Computed values

DFT (r2SCAN) predicts that cesium trifluoride (R-3m) has a conduction-band density-of-states effective mass of 25 mₑ, a NC (300 K) of 3.2e+21 per cm³, a valence-band hole effective mass of 10 mₑ, an effective hole mass for density of states calculations of 31 mₑ, an effective density of states in the valence band at 300 K of 4.4e+21 per cm³ and an energy separation between the two highest valence bands of 0.00 eV. DFT (r2SCAN) predicts that Hf3Ni4As4 (I-42m) has a conduction-band density-of-states effective mass of 0.75 mₑ, a NC (300 K) of 1.6e+19 per cm³, a CB1–CB2 separation of 0.09 eV, a valence-band hole effective mass of 0.68 mₑ, an effective hole mass for density of states calculations of 1.7 mₑ and an effective density of states in the valence band at 300 K of 5.5e+19 per cm³. DFT (r2SCAN) gives CaSbO3 (R3) a conduction-band density-of-states effective mass of 1.0 mₑ, a NC (300 K) of 2.5e+19 per cm³, a CB1–CB2 separation of 1.37 eV, a valence-band hole effective mass of 7.0 mₑ, an effective hole mass for density of states calculations of 16 mₑ and an effective density of states in the valence band at 300 K of 1.6e+21 per cm³. r2SCAN+rVV10 gives C15H14O4S (P-1) a conduction-band density-of-states effective mass of 10 mₑ, a NC (300 K) of 7.9e+20 per cm³, a CB1–CB2 separation of 0.38 eV, a valence-band hole effective mass of 3.8 mₑ, an effective hole mass for density of states calculations of 7.0 mₑ and an effective density of states in the valence band at 300 K of 4.6e+20 per cm³. r2SCAN+rVV10 predicts that Hg2In2PaI6 (C2/m) has a conduction-band density-of-states effective mass of 7.7 mₑ, a NC (300 K) of 5.4e+20 per cm³, an energy difference from the first conduction band to the next with the same spin of 0.00 eV, an effective hole mass for density of states calculations of 18 mₑ, an effective density of states in the valence band at 300 K of 1.9e+21 per cm³ and a ΔE to next VB (same spin) of 0.80 eV. DFT (r2SCAN) gives Sr2YBiCu2O7 (Ima2) a conduction-band density-of-states effective mass of 1.6 mₑ, a NC (300 K) of 5.1e+19 per cm³, an energy difference from the first conduction band to the next with the same spin of 0.02 eV, a valence-band hole effective mass of 0.71 mₑ, an effective hole mass for density of states calculations of 3.0 mₑ and an effective density of states in the valence band at 300 K of 1.3e+20 per cm³. r2SCAN+U+rVV10 gives SrPb2MnBr8 (P2/m) a conduction-band density-of-states effective mass of 2.9 mₑ, a NC (300 K) of 1.2e+20 per cm³, an energy difference from the first conduction band to the next with the same spin of 0.04 eV, a valence-band hole effective mass of 1.2 mₑ, an effective hole mass for density of states calculations of 1.7 mₑ and an effective density of states in the valence band at 300 K of 5.6e+19 per cm³. r2SCAN+U gives Co2PaOsO8 (Cmmm) a conduction-band density-of-states effective mass of 1.9 mₑ, a NC (300 K) of 6.3e+19 per cm³, an energy difference from the first conduction band to the next with the same spin of 0.19 eV, a valence-band hole effective mass of 1.3 mₑ, an effective hole mass for density of states calculations of 4.6 mₑ and an effective density of states in the valence band at 300 K of 2.5e+20 per cm³. r2SCAN+rVV10 predicts that Rb4CeTb3S8 (R-3m) has a conduction-band density-of-states effective mass of 0.87 mₑ, a NC (300 K) of 2e+19 per cm³, an energy difference from the first conduction band to the next with the same spin of 0.00 eV, a spin splitting between the conduction band edges of 0.03 eV, an effective hole mass for density of states calculations of 16 mₑ and an effective density of states in the valence band at 300 K of 1.6e+21 per cm³. DFT (r2SCAN) gives BaSnNb2O8 (C2/m) a conduction-band density-of-states effective mass of 8.7 mₑ, a NC (300 K) of 6.4e+20 per cm³, a CB1–CB2 separation of 0.69 eV, a valence-band hole effective mass of 2.4 mₑ, an effective hole mass for density of states calculations of 2.6 mₑ and an effective density of states in the valence band at 300 K of 1.1e+20 per cm³. DFT (r2SCAN) gives CrVO4-type indium phosphate (Cmcm) a conduction-band density-of-states effective mass of 0.40 mₑ, a NC (300 K) of 6.4e+18 per cm³, a CB1–CB2 separation of 1.15 eV, a valence-band hole effective mass of 4.1 mₑ, an effective hole mass for density of states calculations of 9.7 mₑ and an effective density of states in the valence band at 300 K of 7.6e+20 per cm³. r2SCAN+rVV10 gives Cs2RbTlI4 (P2/m) a conduction-band density-of-states effective mass of 0.88 mₑ, a NC (300 K) of 2.1e+19 per cm³, a CB1–CB2 separation of 0.59 eV, a valence-band hole effective mass of 3.0 mₑ, an effective hole mass for density of states calculations of 4.9 mₑ and an effective density of states in the valence band at 300 K of 2.7e+20 per cm³. DFT (r2SCAN) gives K2AuPuO6 (I4/mmm) a conduction-band density-of-states effective mass of 10 mₑ, a NC (300 K) of 7.9e+20 per cm³, an energy difference from the first conduction band to the next with the same spin of 0.00 eV, a valence-band hole effective mass of 1.1 mₑ, an effective hole mass for density of states calculations of 3.6 mₑ and an effective density of states in the valence band at 300 K of 1.7e+20 per cm³. DFT (r2SCAN) predicts that Na3ReO4(OH)2 (P2_1/m) has a conduction-band density-of-states effective mass of 12 mₑ, a NC (300 K) of 1.1e+21 per cm³, a CB1–CB2 separation of 0.00 eV, a valence-band hole effective mass of 18 mₑ, an effective hole mass for density of states calculations of 25 mₑ and an effective density of states in the valence band at 300 K of 3.1e+21 per cm³. r2SCAN+rVV10 gives Rb2Ag2HfSe4 (C222) a conduction-band density-of-states effective mass of 0.35 mₑ, a NC (300 K) of 5.3e+18 per cm³, a CB1–CB2 separation of 0.76 eV, a valence-band hole effective mass of 0.89 mₑ, an effective hole mass for density of states calculations of 2.8 mₑ and an effective density of states in the valence band at 300 K of 1.1e+20 per cm³. DFT (r2SCAN) gives Zn4MnSe5 (Cm) a conduction-band density-of-states effective mass of 0.17 mₑ, a NC (300 K) of 1.8e+18 per cm³, an energy difference from the first conduction band to the next with the same spin of 0.78 eV, a valence-band hole effective mass of 0.90 mₑ, an effective hole mass for density of states calculations of 1.4 mₑ and an effective density of states in the valence band at 300 K of 4.3e+19 per cm³. r2SCAN+rVV10 gives BaGeTe3 (C2/m) a conduction-band density-of-states effective mass of 0.84 mₑ, a NC (300 K) of 1.9e+19 per cm³, a CB1–CB2 separation of 0.00 eV, a valence-band hole effective mass of 0.53 mₑ, an effective hole mass for density of states calculations of 0.75 mₑ and an effective density of states in the valence band at 300 K of 1.6e+19 per cm³. DFT (r2SCAN) predicts that Ra3Cr2H12 (P-3m1) has a conduction-band density-of-states effective mass of 2.3 mₑ, a NC (300 K) of 8.9e+19 per cm³, an energy difference from the first conduction band to the next with the same spin of 0.00 eV, an effective hole mass for density of states calculations of 20 mₑ, an effective density of states in the valence band at 300 K of 2.2e+21 per cm³ and a ΔE to next VB (same spin) of 0.00 eV. r2SCAN+rVV10 predicts that C14H9Cl2N3O3S (P-1) has a conduction-band density-of-states effective mass of 10 mₑ, a NC (300 K) of 8.4e+20 per cm³, a CB1–CB2 separation of 0.00 eV, a valence-band hole effective mass of 46 mₑ, an effective hole mass for density of states calculations of 14 mₑ and an effective density of states in the valence band at 300 K of 1.3e+21 per cm³. r2SCAN+rVV10 gives C5H13NO (P2_1/c) a conduction-band density-of-states effective mass of 3.3 mₑ, a NC (300 K) of 1.5e+20 per cm³, a CB1–CB2 separation of 0.02 eV, a valence-band hole effective mass of 9.9 mₑ, an effective hole mass for density of states calculations of 8.0 mₑ and an effective density of states in the valence band at 300 K of 5.7e+20 per cm³. r2SCAN+rVV10 predicts that C12H34Cl2N4O2P2Pt (P-1) has a conduction-band density-of-states effective mass of 4.3 mₑ, a NC (300 K) of 2.2e+20 per cm³, a CB1–CB2 separation of 0.43 eV, a valence-band hole effective mass of 27 mₑ, an effective hole mass for density of states calculations of 13 mₑ and an effective density of states in the valence band at 300 K of 1.2e+21 per cm³. r2SCAN+rVV10 predicts that C22H40N2O4 (P-1) has a conduction-band density-of-states effective mass of 8.7 mₑ, a NC (300 K) of 6.5e+20 per cm³, a CB1–CB2 separation of 0.98 eV, a valence-band hole effective mass of 32 mₑ, an effective hole mass for density of states calculations of 16 mₑ and an effective density of states in the valence band at 300 K of 1.6e+21 per cm³. r2SCAN+U gives K2WF6 (C2/m) a conduction-band density-of-states effective mass of 14 mₑ, a NC (300 K) of 1.3e+21 per cm³, an energy difference from the first conduction band to the next with the same spin of 0.99 eV, an effective hole mass for density of states calculations of 24 mₑ, an effective density of states in the valence band at 300 K of 3e+21 per cm³ and a ΔE to next VB (same spin) of 0.07 eV. r2SCAN+rVV10 gives Na3CuCl6 (R-3m) a conduction-band density-of-states effective mass of 2.9 mₑ, a NC (300 K) of 1.3e+20 per cm³, an energy difference from the first conduction band to the next with the same spin of 0.18 eV, a valence-band hole effective mass of 1.1 mₑ, an effective hole mass for density of states calculations of 2.4 mₑ and an effective density of states in the valence band at 300 K of 9.3e+19 per cm³.